{"formula": "Sn2P2Se6 (tin hexaselenohypodiphosphate)", "sg": "P21/c, #14", "case": "n-type conduction", "xc": "r2SCAN with spin–orbit coupling", "Seebeck coefficient at 300 K (doping 1e+18 per cm³) [μV/K]": -528, "Seebeck coefficient at 300 K (doping 1e+19 per cm³) [μV/K]": -330, "Seebeck coefficient at 300 K (doping 1e+20 per cm³) [μV/K]": -135, "Seebeck coefficient at 300 K (doping 1e+21 per cm³) [μV/K]": -27}
{"formula": "Sc4O4Se3", "sg": "Amm2", "case": "electrons", "xc": "r2SCAN with spin–orbit coupling", "remark": "The undoped crystal's own electrons and holes change the coefficient by 10 μV/K or more up to 10¹⁸ per cm³ at 900 K, and the second set's often at heavier doping and lower temperature too. Those values hang on the gap, and on giving electrons and holes the same relaxation time. r2SCAN usually makes a gap too narrow. HSE06 gives these bands a gap of 1.39 eV", "Seebeck coefficient at 300 K (doping 1e+18 per cm³) [μV/K]": -527, "Seebeck coefficient at 300 K (doping 1e+19 per cm³) [μV/K]": -330, "Seebeck coefficient at 300 K (doping 1e+20 per cm³) [μV/K]": -141, "Seebeck coefficient at 300 K (doping 1e+21 per cm³) [μV/K]": -17}
{"formula": "ordered Hg0.25Cd0.75Te", "sg": "P-43m, #215", "case": "n-type conduction", "xc": "r2SCAN with spin–orbit coupling", "remark": "The undoped crystal's own electrons and holes change the coefficient by 10 μV/K or more up to 10¹⁸ per cm³ at 900 K, and the second set's often at heavier doping and lower temperature too. Those values hang on the gap, and on giving electrons and holes the same relaxation time. r2SCAN usually makes a gap too narrow. HSE06 gives these bands a gap of 0.82 eV", "Seebeck coefficient at 300 K (doping 1e+18 per cm³) [μV/K]": -148, "Seebeck coefficient at 300 K (doping 1e+19 per cm³) [μV/K]": -49}
{"formula": "LaAsP4", "sg": "P21/m, #11", "case": "n-type conduction", "xc": "r2SCAN with spin–orbit coupling", "remark": "The undoped crystal's own electrons and holes change the coefficient by 10 μV/K or more up to 10¹⁹ per cm³ at 600 K and up to 10²⁰ at 900 K, and the second set's often at heavier doping and lower temperature too. Those values hang on the gap, and on giving electrons and holes the same relaxation time. r2SCAN usually makes a gap too narrow. HSE06 gives these bands a gap of 0.63 eV", "Seebeck coefficient at 300 K (doping 1e+18 per cm³) [μV/K]": -402, "Seebeck coefficient at 300 K (doping 1e+19 per cm³) [μV/K]": -219, "Seebeck coefficient at 300 K (doping 1e+20 per cm³) [μV/K]": -70}
{"formula": "DyIr3B2", "sg": "P6/mmm", "case": "electrons", "xc": "r2SCAN with spin–orbit coupling", "remark": "The undoped crystal's own electrons and holes change the coefficient by 10 μV/K or more up to 10²¹ per cm³ at 300 K, up to 10²¹ at 600 K and up to 10²¹ at 900 K, and the second set's often at heavier doping and lower temperature too. Those values hang on the overlap, and on giving electrons and holes the same relaxation time. r2SCAN can close a real gap. In the DFT code and without spin-orbit coupling, HSE06 gives these bands no gap", "Seebeck coefficient at 300 K (doping 1e+18 per cm³) [μV/K]": -11, "Seebeck coefficient at 300 K (doping 1e+19 per cm³) [μV/K]": -11, "Seebeck coefficient at 300 K (doping 1e+20 per cm³) [μV/K]": -11, "Seebeck coefficient at 300 K (doping 1e+21 per cm³) [μV/K]": -13}
{"formula": "Sr2Sc2(B2O5)(BO3)2", "sg": "P-1", "case": "electrons", "xc": "r2SCAN with spin–orbit coupling", "remark": "The electrons are so heavy that they may hop rather than move in bands, which the calculation assumes", "Seebeck coefficient at 300 K (doping 1e+18 per cm³) [μV/K]": -740, "Seebeck coefficient at 300 K (doping 1e+19 per cm³) [μV/K]": -541, "Seebeck coefficient at 300 K (doping 1e+20 per cm³) [μV/K]": -343, "Seebeck coefficient at 300 K (doping 1e+21 per cm³) [μV/K]": -143}
{"formula": "Nb2NiRuSn2", "sg": "I-42d, #122", "case": "holes in the valence band", "xc": "HSE06 with spin–orbit coupling", "Seebeck coefficient at 300 K (doping 1e+18 per cm³) [μV/K]": 422, "Seebeck coefficient at 300 K (doping 1e+19 per cm³) [μV/K]": 235, "Seebeck coefficient at 300 K (doping 1e+20 per cm³) [μV/K]": 123, "Seebeck coefficient at 300 K (doping 1e+21 per cm³) [μV/K]": 91}
{"formula": "Cu2ZnSiTeS3", "sg": "Cm, #8", "case": "holes in the valence band", "xc": "r2SCAN with spin–orbit coupling", "remark": "The undoped crystal's own electrons and holes change the coefficient by 10 μV/K or more up to 10¹⁸ per cm³ at 900 K, and the second set's often at heavier doping and lower temperature too. Those values hang on the gap, and on giving electrons and holes the same relaxation time. r2SCAN usually makes a gap too narrow. HSE06 gives these bands a gap of 1.84 eV", "Seebeck coefficient at 300 K (doping 1e+18 per cm³) [μV/K]": 626, "Seebeck coefficient at 300 K (doping 1e+19 per cm³) [μV/K]": 428, "Seebeck coefficient at 300 K (doping 1e+20 per cm³) [μV/K]": 235, "Seebeck coefficient at 300 K (doping 1e+21 per cm³) [μV/K]": 67}
{"formula": "ordered Ba0.2Ca0.8Te", "sg": "C2/m, #12", "case": "holes in the valence band", "xc": "HSE06 with spin–orbit coupling", "Seebeck coefficient at 300 K (doping 1e+18 per cm³) [μV/K]": 450, "Seebeck coefficient at 300 K (doping 1e+19 per cm³) [μV/K]": 257, "Seebeck coefficient at 300 K (doping 1e+20 per cm³) [μV/K]": 94, "Seebeck coefficient at 300 K (doping 1e+21 per cm³) [μV/K]": 22}
{"formula": "Pb2(BO3)Br", "sg": "P321", "case": "electrons", "xc": "HSE06 with spin–orbit coupling", "Seebeck coefficient at 300 K (doping 1e+18 per cm³) [μV/K]": -596, "Seebeck coefficient at 300 K (doping 1e+19 per cm³) [μV/K]": -399, "Seebeck coefficient at 300 K (doping 1e+20 per cm³) [μV/K]": -212, "Seebeck coefficient at 300 K (doping 1e+21 per cm³) [μV/K]": -73}
{"formula": "BaAg2Hg2O4", "sg": "P4/nbm, #125", "case": "holes in the valence band", "xc": "r2SCAN with spin–orbit coupling", "Seebeck coefficient at 300 K (doping 1e+18 per cm³) [μV/K]": 562, "Seebeck coefficient at 300 K (doping 1e+19 per cm³) [μV/K]": 365, "Seebeck coefficient at 300 K (doping 1e+20 per cm³) [μV/K]": 180, "Seebeck coefficient at 300 K (doping 1e+21 per cm³) [μV/K]": 58}
{"formula": "Ba4Te2SeS", "sg": "P2/m, #10", "case": "holes in the valence band", "xc": "r2SCAN with spin–orbit coupling", "Seebeck coefficient at 300 K (doping 1e+18 per cm³) [μV/K]": 432, "Seebeck coefficient at 300 K (doping 1e+19 per cm³) [μV/K]": 243, "Seebeck coefficient at 300 K (doping 1e+20 per cm³) [μV/K]": 106, "Seebeck coefficient at 300 K (doping 1e+21 per cm³) [μV/K]": 48}
{"formula": "KNbS2", "sg": "P63/mmc, #194", "case": "holes in the valence band", "xc": "r2SCAN with spin–orbit coupling", "remark": "The undoped crystal's own electrons and holes change the coefficient by 10 μV/K or more up to 10¹⁸ per cm³ at 900 K, and the second set's often at heavier doping and lower temperature too. Those values hang on the gap, and on giving electrons and holes the same relaxation time. r2SCAN usually makes a gap too narrow. HSE06 gives these bands a gap of 1.29 eV", "Seebeck coefficient at 300 K (doping 1e+18 per cm³) [μV/K]": 413, "Seebeck coefficient at 300 K (doping 1e+19 per cm³) [μV/K]": 221, "Seebeck coefficient at 300 K (doping 1e+21 per cm³) [μV/K]": 48}
{"formula": "BaNpO4(OH)·H2O", "sg": "P-1", "case": "holes", "xc": "HSE06 with spin–orbit coupling", "Seebeck coefficient at 300 K (doping 1e+18 per cm³) [μV/K]": 658, "Seebeck coefficient at 300 K (doping 1e+19 per cm³) [μV/K]": 460, "Seebeck coefficient at 300 K (doping 1e+20 per cm³) [μV/K]": 265, "Seebeck coefficient at 300 K (doping 1e+21 per cm³) [μV/K]": 87}
{"formula": "Aurivillius-phase calcium bismuth tantalate", "sg": "Cmc21, #36", "case": "holes in the valence band", "xc": "HSE06 with spin–orbit coupling", "Seebeck coefficient at 300 K (doping 1e+18 per cm³) [μV/K]": 724, "Seebeck coefficient at 300 K (doping 1e+19 per cm³) [μV/K]": 526, "Seebeck coefficient at 300 K (doping 1e+20 per cm³) [μV/K]": 330, "Seebeck coefficient at 300 K (doping 1e+21 per cm³) [μV/K]": 158}
{"formula": "Ag3CrO4Cl", "sg": "P4/nmm, #129", "case": "holes in the valence band", "xc": "r2SCAN with spin–orbit coupling", "remark": "The undoped crystal's own electrons and holes change the coefficient by 10 μV/K or more up to 10¹⁸ per cm³ at 900 K, and the second set's often at heavier doping and lower temperature too. Those values hang on the gap, and on giving electrons and holes the same relaxation time. r2SCAN usually makes a gap too narrow. HSE06 gives these bands a gap of 2.25 eV", "Seebeck coefficient at 300 K (doping 1e+18 per cm³) [μV/K]": 687, "Seebeck coefficient at 300 K (doping 1e+19 per cm³) [μV/K]": 489, "Seebeck coefficient at 300 K (doping 1e+20 per cm³) [μV/K]": 292, "Seebeck coefficient at 300 K (doping 1e+21 per cm³) [μV/K]": 97}
{"formula": "Sr(ClO4)2·4H2O", "sg": "P-1, #2", "case": "holes in the valence band", "xc": "HSE06 with spin–orbit coupling", "remark": "The holes are so heavy that they may hop rather than move in bands, which the calculation assumes", "Seebeck coefficient at 300 K (doping 1e+18 per cm³) [μV/K]": 792, "Seebeck coefficient at 300 K (doping 1e+19 per cm³) [μV/K]": 594, "Seebeck coefficient at 300 K (doping 1e+20 per cm³) [μV/K]": 396, "Seebeck coefficient at 300 K (doping 1e+21 per cm³) [μV/K]": 201}
{"formula": "BiSb3Te6", "sg": "R3m", "case": "electrons", "xc": "HSE06 with spin–orbit coupling", "Seebeck coefficient at 300 K (doping 1e+18 per cm³) [μV/K]": -92, "Seebeck coefficient at 300 K (doping 1e+19 per cm³) [μV/K]": -143, "Seebeck coefficient at 300 K (doping 1e+20 per cm³) [μV/K]": -52}
{"formula": "BiGaSe3", "sg": "Ama2, #40", "case": "n-type conduction", "xc": "r2SCAN with spin–orbit coupling", "Seebeck coefficient at 300 K (doping 1e+18 per cm³) [μV/K]": -389, "Seebeck coefficient at 300 K (doping 1e+19 per cm³) [μV/K]": -205, "Seebeck coefficient at 300 K (doping 1e+20 per cm³) [μV/K]": -100, "Seebeck coefficient at 300 K (doping 1e+21 per cm³) [μV/K]": -36}
{"formula": "alpha-moly disilicide", "sg": "I4/mmm, #139", "case": "holes in the valence band", "xc": "r2SCAN with spin–orbit coupling", "remark": "The undoped crystal's own electrons and holes change the coefficient by 10 μV/K or more up to 10²¹ per cm³ at 300 K, up to 10²¹ at 600 K and up to 10²¹ at 900 K, and the second set's often at heavier doping and lower temperature too. Those values hang on the overlap, and on giving electrons and holes the same relaxation time. HSE06 gives these bands no gap", "Seebeck coefficient at 300 K (doping 1e+18 per cm³) [μV/K]": 0, "Seebeck coefficient at 300 K (doping 1e+19 per cm³) [μV/K]": 0, "Seebeck coefficient at 300 K (doping 1e+20 per cm³) [μV/K]": 0, "Seebeck coefficient at 300 K (doping 1e+21 per cm³) [μV/K]": 1}
{"formula": "AgIn3P2Te2", "sg": "P-4m2, #115", "case": "holes in the valence band", "xc": "r2SCAN with spin–orbit coupling", "remark": "The undoped crystal's own electrons and holes change the coefficient by 10 μV/K or more up to 10¹⁹ per cm³ at 600 K and up to 10²⁰ at 900 K, and the second set's often at heavier doping and lower temperature too. Those values, of which some even have their sign reversed, hang on the gap, and on giving electrons and holes the same relaxation time. r2SCAN usually makes a gap too narrow. HSE06 gives these bands a gap of 0.60 eV", "Seebeck coefficient at 300 K (doping 1e+18 per cm³) [μV/K]": 391, "Seebeck coefficient at 300 K (doping 1e+19 per cm³) [μV/K]": 242, "Seebeck coefficient at 300 K (doping 1e+20 per cm³) [μV/K]": 180, "Seebeck coefficient at 300 K (doping 1e+21 per cm³) [μV/K]": 80}
{"formula": "Y2ZnPtO6", "sg": "P21/c", "case": "holes", "xc": "HSE06 with spin–orbit coupling", "Seebeck coefficient at 300 K (doping 1e+18 per cm³) [μV/K]": 608, "Seebeck coefficient at 300 K (doping 1e+19 per cm³) [μV/K]": 411, "Seebeck coefficient at 300 K (doping 1e+20 per cm³) [μV/K]": 226, "Seebeck coefficient at 300 K (doping 1e+21 per cm³) [μV/K]": 84}
{"formula": "melilite-type Ba2MgGe2O7", "case": "n-type conduction", "xc": "HSE06 with spin–orbit coupling", "Seebeck coefficient at 300 K (doping 1e+18 per cm³) [μV/K]": -380, "Seebeck coefficient at 300 K (doping 1e+19 per cm³) [μV/K]": -191, "Seebeck coefficient at 300 K (doping 1e+20 per cm³) [μV/K]": -57}
{"formula": "NaDySe2", "sg": "R-3m, #166", "case": "holes in the valence band", "xc": "r2SCAN with spin–orbit coupling", "Seebeck coefficient at 300 K (doping 1e+18 per cm³) [μV/K]": 456, "Seebeck coefficient at 300 K (doping 1e+19 per cm³) [μV/K]": 266, "Seebeck coefficient at 300 K (doping 1e+20 per cm³) [μV/K]": 127, "Seebeck coefficient at 300 K (doping 1e+21 per cm³) [μV/K]": 45}